Computed values

When Ta4SiP (P4/mcc) is calculated with r2SCAN meta-GGA, the energy above the ground-state hull is 71 meV/atom, the E_coh is 7.29 eV/atom, the density of states at the Fermi level is 0.59 per eV per atom, the γ_band is 8.40 mJ/(mol K²), the density ρ is 13.79 g/cm3 and the spin-orbit-corrected formation energy per atom is -0.661 eV/atom.
When Pd5CdSe (P4/mmm) is calculated with r2SCAN meta-GGA, the energy above the ground-state hull is 0.0 meV/atom, the E_coh is 3.76 eV/atom, the density of states at the Fermi level is 0.34 per eV per atom, the γ_band is 5.60 mJ/(mol K²) and the density ρ is 10.47 g/cm3.
When Al5Ag4CuSr2 (Amm2) is calculated with r2SCAN meta-GGA, the energy above the ground-state hull is 17 meV/atom, the E_coh is 3.37 eV/atom, the density of states at the Fermi level is 0.30 per eV per atom, the γ_band is 8.5 mJ/(mol K²) and the density ρ is 5.43 g/cm3.
When SrNiIn (Pnma) is calculated with r2SCAN meta-GGA, the energy above the ground-state hull is 123 meV/atom, the E_coh is 3.20 eV/atom, the density of states at the Fermi level is 0.61 per eV per atom, the γ_band is 4.35 mJ/(mol K²) and the density ρ is 6.22 g/cm3.
When Sn2Co2Th (P4/nmm) is calculated with r2SCAN meta-GGA, the energy above the ground-state hull is 89 meV/atom, the E_coh is 4.64 eV/atom, the density of states at the Fermi level is 0.57 per eV per atom, the γ_band is 6.75 mJ/(mol K²), the density ρ is 9.79 g/cm3 and the spin-orbit-corrected formation energy per atom is -0.261 eV/atom.
When GaAgCu2 (Pmmn) is calculated with r2SCAN meta-GGA, the energy above the ground-state hull is 85 meV/atom, the E_coh is 3.38 eV/atom, the density of states at the Fermi level is 0.30 per eV per atom, the γ_band is 2.84 mJ/(mol K²) and the density ρ is 9.16 g/cm3.
When ZnFeTa4 (P4/mcc) is calculated with r2SCAN meta-GGA, the energy above the ground-state hull is 67 meV/atom, the E_coh is 6.34 eV/atom, the density of states at the Fermi level is 0.77 per eV per atom, the γ_band is 10.92 mJ/(mol K²), the density ρ is 14.43 g/cm3 and the spin-orbit-corrected formation energy per atom is -0.026 eV/atom.
We ran r2SCAN meta-GGA on RhSb2O6 (P4_2/mnm) and found that its energy above the ground-state hull is 85 meV/atom, its E_coh is 4.35 eV/atom, its density of states at the Fermi level is 0.21 per eV per atom, its γ_band is 4.50 mJ/(mol K²), its density ρ is 6.87 g/cm3 and its spin-orbit-corrected formation energy per atom is -1.276 eV/atom.
When Ag2Sr (P6/mmm) is calculated with r2SCAN meta-GGA, the energy above the ground-state hull is 15 meV/atom, the E_coh is 2.78 eV/atom, the density of states at the Fermi level is 0.37 per eV per atom, the γ_band is 2.58 mJ/(mol K²) and the density ρ is 6.30 g/cm3.
When CePa9O20 (P-1) is calculated with r2SCAN meta-GGA, the energy above the ground-state hull is 0.0 meV/atom, the E_coh is 7.81 eV/atom, the density of states at the Fermi level is 0.16 per eV per atom, the γ_band is 11.4 mJ/(mol K²), the density ρ is 10.23 g/cm3 and the spin-orbit-corrected formation energy per atom is -3.882 eV/atom.
We ran r2SCAN meta-GGA on CuTi3C (Pm-3m) and found that its energy above the ground-state hull is 86 meV/atom, its E_coh is 5.54 eV/atom, its density of states at the Fermi level is 0.44 per eV per atom, its γ_band is 5.20 mJ/(mol K²) and its density ρ is 5.20 g/cm3.
When RhNiV6 (Pm-3) is calculated with r2SCAN meta-GGA, the energy above the ground-state hull is 8 meV/atom, the E_coh is 5.03 eV/atom, the density of states at the Fermi level is 0.93 per eV per atom, the γ_band is 17.60 mJ/(mol K²) and the density ρ is 7.50 g/cm3.
When Ir3LaSi2 (P6/mmm) is calculated with r2SCAN meta-GGA, the energy above the ground-state hull is 25 meV/atom, the E_coh is 6.78 eV/atom, the density of states at the Fermi level is 0.31 per eV per atom, the γ_band is 4.38 mJ/(mol K²), the density ρ is 12.72 g/cm3 and the spin-orbit-corrected formation energy per atom is -0.986 eV/atom.
We ran r2SCAN meta-GGA on Rb2NbTe3O12 (R-3m) and found that its energy above the ground-state hull is 17 meV/atom, its E_coh is 4.36 eV/atom, its density of states at the Fermi level is 0.17 per eV per atom, its γ_band is 7.2 mJ/(mol K²), its density ρ is 5.07 g/cm3 and its spin-orbit-corrected formation energy per atom is -1.637 eV/atom.
We ran r2SCAN meta-GGA on Ru2NiCeB2 (Cmmm) and found that its energy above the ground-state hull is 0.0 meV/atom, its E_coh is 6.18 eV/atom, its density of states at the Fermi level is 0.57 per eV per atom, its γ_band is 8.10 mJ/(mol K²) and its density ρ is 9.38 g/cm3.
When Al4Ga3Mo2 (C2/m) is calculated with r2SCAN meta-GGA, the energy above the ground-state hull is 72 meV/atom, the E_coh is 4.00 eV/atom, the density of states at the Fermi level is 0.30 per eV per atom, the γ_band is 6.39 mJ/(mol K²) and the density ρ is 6.24 g/cm3.